Computed values

- Mn2Fe7Si3 [P-1], (010) surface: RPBE adsorption energy of whole N2 in RPBE -0.46 eV
- (2 0 1) B2Ta2Tc surface [P4/mbm, no. 127]: RPBE adsorption energy of whole N2 in RPBE -0.41 eV